{"formula": "Cl2EuF", "sg": "C2/c", "xc": "r²SCAN", "mean Bader charge (Eu) [e]": 2.13, "mean Bader charge (Cl) [e]": -0.68, "mean Bader charge (F) [e]": -0.77}
{"formula": "Hf3OS5", "sg": "Cm", "case": "carriers: electrons", "xc": "HSE06", "least vertical distance from the electrons' band to the next, near its edge, in HSE06, up to 5 eV [eV]": 0.46, "limited density-of-states mass of the electrons in HSE06 [mₑ]": 0.98}
{"formula": "CoHC5O4", "sg": "C2/m", "xc": "r²SCAN", "density [g/cm³]": 2.80}
{"formula": "CuF3H", "sg": "P2_1/c", "xc": "r²SCAN", "distance to the next valence band of its spin [eV]": 0.00}